DFT results

compound	space group	theory	result
YSc$_2$Cu$_4$Ge$_2$Si$_2$	#71	r2SCAN	permittivity at 633 nm (ε1) 11; permittivity at 633 nm (ε2) 21
Na$_4$BaHg$_3$F$_{12}$	#204	HSE06	calculated least direct gap 4.07 eV; calculated band gap with spin-orbit coupling 3.96 eV; calculated least direct gap with spin-orbit coupling 3.98 eV
Sr$_2$MgPt$_3$As$_4$	#115	r2SCAN	unscreened plasma energy of free electrons 3.86 eV; least unscreened plasma energy over polarisations 2.49 eV; lowest plasmon 15.35 eV; plasmonic quality −ε1/ε2 at 633 nm 0.24; sunlight absorbed by an opaque piece 47 %; daylight through a 10 nm film 49 %
Ca$_4$MgSi$_2$N$_6$	#70	r2SCAN with HSE06 band edges	p type limit above valence band 0.34 eV; n type limit below conduction band 0.42 eV